Crystal; Symmetry; Theory; Result
Ba2HfF8; Cm; r²SCAN shifted to the HSE06 gap; "energy at which direct absorption first reaches 1 per micrometre 8.93 eV; calculated absorption edge offset above Eg 0.17 eV; energy at which direct absorption first reaches 10 per micrometre 9.91 eV; direct-transition absorption coefficient α(589 nm) 0.00 per μm; ideal solar conversion efficiency of a 0.5 micron thick PV cell without phonon-assisted absorption 0.0 %"
YBiIrO5; Pmm2; r²SCAN+rVV10; "density 9.01 g/cm3; signed distance to the hull of all other phases (positive above) 54 meV atom⁻¹; E_coh 5.58 eV/atom; N(EF) 0.16 per eV per atom"
Ti8Sn; I4/mmm; SOGGA; DOS near EF (about ±0.2 eV) 1.277 states/eV per atom
Na2Mn3Cl8; R-3m; r²SCAN+U; "formation energy relative to the convex hull 1 meV atom⁻¹; density 2.61 g/cm3"